When Cs2AuOH (No. 11) is calculated with r2SCAN+rVV10, the magnetic moment is 0.00 μB/formula unit.